Computed values

[DFT-r2SCAN] Rb2KYF6 (space group P21/c): phonon free energy Fph(50 K) = 33 meV per atom, phonon free energy Fph(100 K) = 27 meV per atom, phonon free energy Fph(200 K) = 6 meV per atom, phonon free energy Fph(298 K) = -26 meV per atom, phonon free energy Fph(600 K) = -167 meV per atom, phonon free energy Fph(1000 K) = -412 meV per atom
[DFT-r2SCAN] rock-salt DyAs: phonon free energy Fph(50 K) = 25 meV per atom, phonon free energy Fph(100 K) = 20 meV per atom, phonon free energy Fph(200 K) = -3 meV per atom, phonon free energy Fph(298 K) = -36 meV per atom, phonon free energy Fph(600 K) = -184 meV per atom, phonon free energy Fph(1000 K) = -440 meV per atom
[DFT-r2SCAN] CuAsTe (space group Pnma): phonon free energy Fph(50 K) = 25 meV per atom, phonon free energy Fph(100 K) = 19 meV per atom, phonon free energy Fph(200 K) = -5 meV per atom, phonon free energy Fph(298 K) = -40 meV per atom, phonon free energy Fph(600 K) = -191 meV per atom, phonon free energy Fph(1000 K) = -451 meV per atom
[DFT-r2SCAN] AgLaCa2F8 (space group I4/mmm, No. 139): phonon free energy Fph(50 K) = 41 meV per atom, phonon free energy Fph(100 K) = 39 meV per atom, phonon free energy Fph(200 K) = 25 meV per atom, phonon free energy Fph(298 K) = 2 meV per atom, phonon free energy Fph(600 K) = -111 meV per atom, phonon free energy Fph(1000 K) = -320 meV per atom
[DFT-r2SCAN] diaspore (AlO2H) (space group Pnma, No. 62): phonon free energy Fph(50 K) = 148 meV per atom, phonon free energy Fph(100 K) = 148 meV per atom, phonon free energy Fph(200 K) = 145 meV per atom, phonon free energy Fph(298 K) = 139 meV per atom, phonon free energy Fph(600 K) = 93 meV per atom, phonon free energy Fph(1000 K) = -13 meV per atom
[r2SCAN+rVV10] ordered Ba0.5Sr0.5Te (space group P4/mmm, No. 123): phonon free energy Fph(50 K) = 15 meV per atom, phonon free energy Fph(100 K) = 6 meV per atom, phonon free energy Fph(200 K) = -26 meV per atom, phonon free energy Fph(298 K) = -70 meV per atom, phonon free energy Fph(600 K) = -250 meV per atom, phonon free energy Fph(1000 K) = -550 meV per atom
[r2SCAN+rVV10] Cs2Ni3Se4 (space group Fmmm): phonon free energy Fph(50 K) = 27 meV per atom, phonon free energy Fph(100 K) = 21 meV per atom, phonon free energy Fph(200 K) = -3 meV per atom, phonon free energy Fph(298 K) = -37 meV per atom, phonon free energy Fph(600 K) = -187 meV per atom, phonon free energy Fph(1000 K) = -445 meV per atom
[DFT-r2SCAN] langasite-type TaGa3Sr3Si2O14: phonon free energy Fph(50 K) = 73 meV per atom, phonon free energy Fph(100 K) = 72 meV per atom, phonon free energy Fph(200 K) = 62 meV per atom, phonon free energy Fph(298 K) = 45 meV per atom, phonon free energy Fph(600 K) = -42 meV per atom, phonon free energy Fph(1000 K) = -210 meV per atom
[DFT-r2SCAN] Al2K2Si3O10 (space group Fdd2, No. 43): phonon free energy Fph(50 K) = 88 meV per atom, phonon free energy Fph(100 K) = 86 meV per atom, phonon free energy Fph(200 K) = 76 meV per atom, phonon free energy Fph(298 K) = 60 meV per atom, phonon free energy Fph(600 K) = -21 meV per atom, phonon free energy Fph(1000 K) = -180 meV per atom
[DFT-r2SCAN] Zr2HfBa3O9 (space group P-3m1, No. 164): phonon free energy Fph(50 K) = 52 meV per atom, phonon free energy Fph(100 K) = 49 meV per atom, phonon free energy Fph(200 K) = 36 meV per atom, phonon free energy Fph(298 K) = 13 meV per atom, phonon free energy Fph(600 K) = -94 meV per atom, phonon free energy Fph(1000 K) = -293 meV per atom
[DFT-r2SCAN] La2GeS5 (space group P21/c): phonon free energy Fph(50 K) = 36 meV per atom, phonon free energy Fph(100 K) = 32 meV per atom, phonon free energy Fph(200 K) = 14 meV per atom, phonon free energy Fph(298 K) = -14 meV per atom, phonon free energy Fph(600 K) = -141 meV per atom, phonon free energy Fph(1000 K) = -369 meV per atom
[DFT-r2SCAN] Ga3PSe3 (space group Pmn21, No. 31): phonon free energy Fph(50 K) = 34 meV per atom, phonon free energy Fph(100 K) = 29 meV per atom, phonon free energy Fph(200 K) = 10 meV per atom, phonon free energy Fph(298 K) = -19 meV per atom, phonon free energy Fph(600 K) = -152 meV per atom, phonon free energy Fph(1000 K) = -388 meV per atom
[DFT-r2SCAN] C40 NbSi2 (space group P6222): phonon free energy Fph(50 K) = 51 meV per atom, phonon free energy Fph(100 K) = 50 meV per atom, phonon free energy Fph(200 K) = 41 meV per atom, phonon free energy Fph(298 K) = 23 meV per atom, phonon free energy Fph(600 K) = -70 meV per atom, phonon free energy Fph(1000 K) = -253 meV per atom
[DFT-r2SCAN] GaLiNa2As2 (space group Cmce, No. 64): phonon free energy Fph(50 K) = 33 meV per atom, phonon free energy Fph(100 K) = 29 meV per atom, phonon free energy Fph(200 K) = 10 meV per atom, phonon free energy Fph(298 K) = -19 meV per atom, phonon free energy Fph(600 K) = -150 meV per atom, phonon free energy Fph(1000 K) = -384 meV per atom
[DFT-r2SCAN] La2O4 (space group C2/m, No. 12): phonon free energy Fph(50 K) = 52 meV per atom, phonon free energy Fph(100 K) = 50 meV per atom, phonon free energy Fph(200 K) = 38 meV per atom, phonon free energy Fph(298 K) = 18 meV per atom, phonon free energy Fph(600 K) = -85 meV per atom, phonon free energy Fph(1000 K) = -278 meV per atom
[r2SCAN+rVV10] PSe (space group C2/m, No. 12): phonon free energy Fph(50 K) = 38 meV per atom, phonon free energy Fph(100 K) = 33 meV per atom, phonon free energy Fph(200 K) = 12 meV per atom, phonon free energy Fph(600 K) = -153 meV per atom, phonon free energy Fph(1000 K) = -390 meV per atom
[r2SCAN+rVV10] Cs2LiScCl6 (space group R-3m): phonon free energy Fph(50 K) = 27 meV per atom, phonon free energy Fph(100 K) = 21 meV per atom, phonon free energy Fph(200 K) = -3 meV per atom, phonon free energy Fph(298 K) = -37 meV per atom, phonon free energy Fph(600 K) = -187 meV per atom, phonon free energy Fph(1000 K) = -445 meV per atom
[r2SCAN+rVV10] ordered ZnTe0.75Se0.25 (space group P-43m, No. 215): phonon free energy Fph(50 K) = 24 meV per atom, phonon free energy Fph(100 K) = 18 meV per atom, phonon free energy Fph(200 K) = -6 meV per atom, phonon free energy Fph(298 K) = -42 meV per atom, phonon free energy Fph(600 K) = -196 meV per atom, phonon free energy Fph(1000 K) = -459 meV per atom
[r2SCAN+rVV10] C4H8Li2O8 (space group P-1, No. 2): phonon free energy Fph(50 K) = 187 meV per atom, phonon free energy Fph(100 K) = 186 meV per atom, phonon free energy Fph(200 K) = 181 meV per atom, phonon free energy Fph(298 K) = 172 meV per atom, phonon free energy Fph(600 K) = 122 meV per atom, phonon free energy Fph(1000 K) = 15 meV per atom
[DFT-r2SCAN] BaTiIrO6 (space group P312): phonon free energy Fph(50 K) = 64 meV per atom, phonon free energy Fph(100 K) = 61 meV per atom, phonon free energy Fph(200 K) = 49 meV per atom, phonon free energy Fph(298 K) = 30 meV per atom, phonon free energy Fph(600 K) = -65 meV per atom, phonon free energy Fph(1000 K) = -248 meV per atom
[r2SCAN+rVV10] Mg3Se2S (space group Cc, No. 9): phonon free energy Fph(50 K) = 39 meV per atom, phonon free energy Fph(100 K) = 36 meV per atom, phonon free energy Fph(200 K) = 19 meV per atom, phonon free energy Fph(298 K) = -7 meV per atom, phonon free energy Fph(600 K) = -128 meV per atom, phonon free energy Fph(1000 K) = -348 meV per atom
[DFT-r2SCAN] K2Cu2GeS4 (space group P2/c): phonon free energy Fph(50 K) = 31 meV per atom, phonon free energy Fph(100 K) = 26 meV per atom, phonon free energy Fph(200 K) = 5 meV per atom, phonon free energy Fph(298 K) = -27 meV per atom, phonon free energy Fph(600 K) = -168 meV per atom, phonon free energy Fph(1000 K) = -414 meV per atom
[DFT-r2SCAN] Mg6Se5S (space group C2/m, No. 12): phonon free energy Fph(50 K) = 32 meV per atom, phonon free energy Fph(100 K) = 29 meV per atom, phonon free energy Fph(200 K) = 12 meV per atom, phonon free energy Fph(298 K) = -16 meV per atom, phonon free energy Fph(600 K) = -144 meV per atom, phonon free energy Fph(1000 K) = -373 meV per atom
[DFT-r2SCAN] IrSnSe (space group P21/c, No. 14): phonon free energy Fph(50 K) = 30 meV per atom, phonon free energy Fph(100 K) = 26 meV per atom, phonon free energy Fph(200 K) = 8 meV per atom, phonon free energy Fph(298 K) = -22 meV per atom, phonon free energy Fph(600 K) = -156 meV per atom, phonon free energy Fph(1000 K) = -394 meV per atom
[DFT-r2SCAN] KPH2S2 (space group C2/c): phonon free energy Fph(50 K) = 108 meV per atom, phonon free energy Fph(100 K) = 103 meV per atom, phonon free energy Fph(200 K) = 86 meV per atom, phonon free energy Fph(298 K) = 62 meV per atom, phonon free energy Fph(600 K) = -43 meV per atom, phonon free energy Fph(1000 K) = -231 meV per atom
[DFT-r2SCAN] CaHfAs2O8 (space group I-4m2, No. 119): phonon free energy Fph(50 K) = 75 meV per atom, phonon free energy Fph(100 K) = 74 meV per atom, phonon free energy Fph(200 K) = 65 meV per atom, phonon free energy Fph(298 K) = 50 meV per atom, phonon free energy Fph(600 K) = -31 meV per atom, phonon free energy Fph(1000 K) = -193 meV per atom
[DFT-r2SCAN] cubic SrSi2: phonon free energy Fph(50 K) = 39 meV per atom, phonon free energy Fph(100 K) = 35 meV per atom, phonon free energy Fph(200 K) = 19 meV per atom, phonon free energy Fph(298 K) = -7 meV per atom, phonon free energy Fph(600 K) = -130 meV per atom, phonon free energy Fph(1000 K) = -350 meV per atom
[DFT-r2SCAN] CaAg2Se2 (space group P-3m1): phonon free energy Fph(50 K) = 19 meV per atom, phonon free energy Fph(100 K) = 12 meV per atom, phonon free energy Fph(200 K) = -17 meV per atom, phonon free energy Fph(298 K) = -57 meV per atom, phonon free energy Fph(600 K) = -225 meV per atom, phonon free energy Fph(1000 K) = -507 meV per atom
[DFT-r2SCAN] MnCu2SiSe4 (space group Pmn21, No. 31): phonon free energy Fph(50 K) = 31 meV per atom, phonon free energy Fph(100 K) = 26 meV per atom, phonon free energy Fph(200 K) = 5 meV per atom, phonon free energy Fph(298 K) = -26 meV per atom, phonon free energy Fph(600 K) = -166 meV per atom, phonon free energy Fph(1000 K) = -410 meV per atom
[r2SCAN+U] ScNi2BiO6 (space group R3, No. 146): phonon free energy Fph(50 K) = 64 meV per atom, phonon free energy Fph(100 K) = 62 meV per atom, phonon free energy Fph(200 K) = 54 meV per atom, phonon free energy Fph(298 K) = 39 meV per atom, phonon free energy Fph(600 K) = -45 meV per atom, phonon free energy Fph(1000 K) = -213 meV per atom
[DFT-r2SCAN] quadruple perovskite Ti4Cu3SrO12: phonon free energy Fph(50 K) = 65 meV per atom, phonon free energy Fph(100 K) = 64 meV per atom, phonon free energy Fph(200 K) = 56 meV per atom, phonon free energy Fph(298 K) = 41 meV per atom, phonon free energy Fph(600 K) = -41 meV per atom, phonon free energy Fph(1000 K) = -207 meV per atom
[DFT-r2SCAN] Ti4N3 (space group R-3m, No. 166): phonon free energy Fph(50 K) = 72 meV per atom, phonon free energy Fph(100 K) = 71 meV per atom, phonon free energy Fph(200 K) = 65 meV per atom, phonon free energy Fph(298 K) = 53 meV per atom, phonon free energy Fph(600 K) = -21 meV per atom, phonon free energy Fph(1000 K) = -173 meV per atom